Calculations on Pt₁₂TiZn₃ [P4/mmm] with DFT (r2SCAN) yield an electronic DOS at the Fermi energy of 0.75 per eV per atom. With r2SCAN+rVV10, we obtain for CdGaRb₂Sb₂ [Ibam] an electronic DOS at the Fermi energy of 0.11 per eV per atom. With DFT (r2SCAN), we obtain for Hg [P6/mmm] an electronic DOS at the Fermi energy of 0.15 per eV per atom. Calculations on TaNbC [P3m1] with DFT (r2SCAN) yield an electronic DOS at the Fermi energy of 0.23 per eV per atom. With DFT (r2SCAN), we obtain for ZrRu2 [P63/mmc] an electronic DOS at the Fermi energy of 0.96 per eV per atom. With r2SCAN+rVV10, we obtain for As₂Ba₆OP [P2₁/c] an electronic DOS at the Fermi energy of 0.32 per eV per atom. With DFT (r2SCAN), we obtain for Fe₃PtSb₈ [P2/m] an electronic DOS at the Fermi energy of 0.22 per eV per atom. Calculations on Cr₃GeN [Cmcm] with DFT (r2SCAN) yield an electronic DOS at the Fermi energy of 0.61 per eV per atom. With DFT (r2SCAN), we obtain for BiIn₂La₈ [C2/m] an electronic DOS at the Fermi energy of 1.09 per eV per atom. Calculations on Nb₂NiSe₄Te₂ [C2/m] with r2SCAN+rVV10 yield an electronic DOS at the Fermi energy of 0.25 per eV per atom. With DFT (r2SCAN), we obtain for CaGe₂Ru₂ [Fddd] an electronic DOS at the Fermi energy of 0.20 per eV per atom. With DFT (r2SCAN), we obtain for CoSc₂Zr [P4/mmm] an electronic DOS at the Fermi energy of 0.66 per eV per atom. Calculations on Ca2PdGa10 [I4/mmm] with DFT (r2SCAN) yield an electronic DOS at the Fermi energy of 0.27 per eV per atom. With DFT (r2SCAN), we obtain for Ca₃Rh₂Zn₄ [C2/m] an electronic DOS at the Fermi energy of 0.35 per eV per atom. Calculations on Ag₃Se₈Sn₃ [R-3m] with r2SCAN+rVV10 yield an electronic DOS at the Fermi energy of 0.46 per eV per atom. Calculations on YZn₅ [P6₃/mmc] with DFT (r2SCAN) yield an electronic DOS at the Fermi energy of 0.25 per eV per atom.